Crystal; Space group; Theory; Result
trigonal TiMo3S5Te3; P3m1; rVV10; volume of the unit cell (12 atoms) 258.1 Å³
Ti3AuAl2; Cmmm; GGA-PBEsol; "volume of the unit cell 189.4 Å³; number of atoms in the cell 12; volume per atom 15.79 Å³"